Calculated properties

According to r2SCAN, for the best-conducting or the mean polarisation, K5Te (Pmmn, #59) has a photon energy at which transitions between bands give an ε2 of 1 for the best-conducting or the mean polarisation of 3.65 eV and an energy of the lowest plasmon for the best-conducting or the mean polarisation of 2.00 eV.
According to r2SCAN, for the best-conducting or the mean polarisation, Mg4Ti2O3N3 (P-3m1) has a photon energy at which transitions between bands give an ε2 of 1 for the best-conducting or the mean polarisation of 0.90 eV.